Computed values

- NaAcBe2H8 [P-3]: DFT-r2SCAN electron mass (in the ab plane) 2.0 m_e, electron mass (along c) 4.6 m_e